Computed values

Within r2SCAN+rVV10, Bi4Al2Sr3 [C2/c] is found to have a C11 of 68.0 GPa, a C12 of 18.1 GPa, a C13 of 23.5 GPa, a C22 of 82.6 GPa, a C23 of 17.2 GPa and a C33 of 52.5 GPa. MgH6S4O16 [P21/c] was studied in r2SCAN+rVV10, where its C46 equals -7.0 GPa. Fe2TiV3P6O24 [P1] was studied in r2SCAN+U, where its C24 equals -11.9 GPa, its C25 equals 0.7 GPa, its C26 equals -28.9 GPa, its C34 equals -9.5 GPa, its C35 equals -16.3 GPa and its C36 equals -5.7 GPa. Zr3O3N2 [Cm] was studied in r²SCAN, where its C44 equals 108 GPa, its C55 equals 81.9 GPa, its C66 equals 32.0 GPa, its C15 equals 6.3 GPa, its C25 equals 2.8 GPa and its C35 equals 0.7 GPa. HfScPSe [R3m] was studied in r²SCAN, where its C11 equals 177 GPa, its C12 equals 59.4 GPa, its C13 equals 72.5 GPa, its C33 equals 198 GPa, its C44 equals 67.7 GPa and its C14 equals -16.0 GPa. HgHo2O4 [C2/m] was studied in r²SCAN, where its C44 equals 37.6 GPa, its C55 equals 59.4 GPa, its C66 equals 68.2 GPa, its C15 equals -36.1 GPa, its C25 equals -26.3 GPa and its C35 equals -2.4 GPa. Within r2SCAN+rVV10, C16H14O6Zn [P21] is found to have a C46 of -3.1 GPa. aragonite-type barium carbonate was studied in r²SCAN, where its C11 equals 53.7 GPa, its C12 equals 37.1 GPa, its C13 equals 41.2 GPa, its C22 equals 120 GPa, its C23 equals 52.2 GPa and its C33 equals 92.4 GPa.